a-Si40C51N9 (at.%, ρ = 2.881 g/cm³) by r2SCAN+rVV10 (remark: a learned potential made the glass) → phonon entropy at 300 K 1.133 k_B per atom, zero-point energy per atom 112 meV atom⁻¹
Zr67Cu33 amorphous alloy by r²SCAN (remark: a learned potential made the glass) → phonon entropy at 300 K 4.59 k_B per atom, zero-point energy per atom 25.6 meV atom⁻¹
amorphous W33Ni25P25B17 by r²SCAN (remark: a learned potential made the glass) → phonon entropy at 300 K 3.20 k_B per atom, zero-point energy per atom 49.5 meV atom⁻¹
a-B47N41H12 (at.%, ρ = 2.816 g/cm³) by r2SCAN+rVV10 (remark: a learned potential made the glass; the glass is under strong stress) → phonon entropy at 300 K 0.619 k_B per atom, zero-point energy per atom 167 meV atom⁻¹
amorphous 52.7Al2O3·24.4ZrO2·15.3TiO2·7.6HfO2 by r2SCAN+rVV10 (remark: a learned potential made the glass) → phonon entropy at 300 K 1.77 k_B per atom, zero-point energy per atom 84.2 meV atom⁻¹
a-Al0.61Si0.21La0.18O0.803N0.535 by r2SCAN+rVV10 (remark: a learned potential made the glass) → phonon entropy at 300 K 1.78 k_B per atom, zero-point energy per atom 89.0 meV atom⁻¹
amorphous 45.6B2O3·30.4MgO·14.4Al2O3·9.6SiO2 by r2SCAN+rVV10 (remark: a learned potential made the glass) → phonon entropy at 300 K 1.61 k_B per atom, zero-point energy per atom 112 meV atom⁻¹
amorphous 67.1SiO2·22Y2O3·11MgO by r2SCAN+rVV10 (remark: a learned potential made the glass) → phonon entropy at 300 K 2.00 k_B per atom, zero-point energy per atom 87.3 meV atom⁻¹
amorphous 65SiO2-5B2O3-17.6Na2O-7.5CaO-4.9MgO (mol%) by r2SCAN+rVV10 (remark: a learned potential made the glass) → phonon entropy at 300 K 2.06 k_B per atom, zero-point energy per atom 92.2 meV atom⁻¹
amorphous 66.3SiO2·28.4GeO2·5.3Na2O by r2SCAN+rVV10 (remark: a learned potential made the glass) → phonon entropy at 300 K 1.94 k_B per atom, zero-point energy per atom 94.4 meV atom⁻¹
amorphous 70TeO2-19WO3-7Na2O-4Nb2O5 (mol%) by r2SCAN+rVV10 (remark: a learned potential made the glass) → phonon entropy at 300 K 2.79 k_B per atom, zero-point energy per atom 64.8 meV atom⁻¹
a-Al0.53Mg0.47O1.137N0.086 by r2SCAN+rVV10 (remark: a learned potential made the glass) → phonon entropy at 300 K 1.73 k_B per atom, zero-point energy per atom 83.9 meV atom⁻¹